With MGGAC, we obtain for tetragonal BiCeCu<sub>2</sub>O<sub>2</sub>Se<sub>2</sub> (P4mm) (remark: another spin order may be lower) a magnetic moment of 0.98 μB/formula unit.

Calculations on orthorhombic PtSr<sub>3</sub>Te<sub>4</sub> (Pmma) with r²SCAN yield a magnetic moment of 0.00 μB/formula unit.

Calculations on tetragonal CaEu<sub>4</sub>O<sub>5</sub> (I4/m) with PBE+U yield a magnetic moment of 28.0 μB/formula unit.

Calculations on Mn2Co4SiGe (P4/mmm) with WC yield a magnetic moment of 10.00 μB/formula unit.

With r²SCAN, we obtain for tetragonal K<sub>2</sub>O<sub>5</sub>PSb (P4/nmm) a magnetic moment of 0.00 μB/formula unit.

With r²SCAN+U, we obtain for rutile-type nickel fluoride a magnetic moment of 0.00 μB/formula unit.

With r²SCAN, we obtain for GdInSe2 (R-3m) (remark: other calculations of this phase find no net moment) a magnetic moment of 7.00 μB/formula unit.

With r²SCAN, we obtain for cubic Mg<sub>2</sub>O<sub>8</sub>Pt<sub>3</sub> (P4<sub>3</sub>32) a magnetic moment of 0.00 μB/formula unit.